Computed values

Q: What does DFT-r2SCAN give for Ca2YZn3 (space group #123)?
A: The ε2^inter(0.5 eV) is 68, the ε2^inter(0.75 eV) is 26, the ε2^inter(1 eV) is 15, the ε2^inter(1.25 eV) is 13, the ε2^inter(1.5 eV) is 11 and the ε2^inter(2 eV) is 11.

Q: What does r2SCAN+rVV10 give for SrZnSb2 (space group #129)?
A: The ε2^inter(3 eV) is 22 and the ε2^inter(5 eV) is 8.6.

Q: What does DFT-r2SCAN give for FeIr3 (space group P4/mmm)?
A: The ε2^inter(0.5 eV) is 165, the ε2^inter(0.75 eV) is 104, the ε2^inter(1 eV) is 82, the ε2^inter(1.25 eV) is 68, the ε2^inter(1.5 eV) is 54 and the ε2^inter(2 eV) is 37.

Q: What does DFT-r2SCAN give for YAu3Zn2 (space group #194)?
A: The ε2^inter(0.5 eV) is 65, the ε2^inter(0.75 eV) is 63, the ε2^inter(1 eV) is 39, the ε2^inter(1.25 eV) is 30, the ε2^inter(1.5 eV) is 25 and the ε2^inter(2 eV) is 16.

Task: estimate the DFT-r2SCAN result for Ti3CAs (space group #63).
Answer: ε2^inter(3 eV) 13 and ε2^inter(5 eV) 11

Q: What does DFT-r2SCAN give for Ti5TaIr6 (space group #71)?
A: The ε2^inter(0.5 eV) is 42, the ε2^inter(0.75 eV) is 25, the ε2^inter(1 eV) is 34, the ε2^inter(1.25 eV) is 28, the ε2^inter(1.5 eV) is 28 and the ε2^inter(2 eV) is 32.

Q: What does DFT-r2SCAN give for In4SnBi (space group Pmma)?
A: The ε2^inter(3 eV) is 7.5 and the ε2^inter(5 eV) is 2.6.

Task: estimate the DFT-r2SCAN result for Nb2N (space group #58).
Answer: ε2^inter(0.5 eV) 41, ε2^inter(0.75 eV) 34, ε2^inter(1 eV) 26, ε2^inter(1.25 eV) 28, ε2^inter(1.5 eV) 26 and ε2^inter(2 eV) 20

Task: estimate the DFT-r2SCAN result for MgPd4Zn2Sn (space group #123).
Answer: ε2^inter(3 eV) 8.1 and ε2^inter(5 eV) 7.1

Task: estimate the DFT-r2SCAN result for LaRh6P4 (space group #187).
Answer: ε2^inter(3 eV) 15 and ε2^inter(5 eV) 11

Q: What does DFT-r2SCAN give for CaPd3 (space group #166)?
A: The ε2^inter(3 eV) is 9.1 and the ε2^inter(5 eV) is 5.0.

Task: estimate the DFT-r2SCAN result for YIr2Sn2 (space group #129).
Answer: ε2^inter(0.5 eV) 45, ε2^inter(0.75 eV) 45, ε2^inter(1 eV) 38, ε2^inter(1.25 eV) 24, ε2^inter(1.5 eV) 18 and ε2^inter(2 eV) 16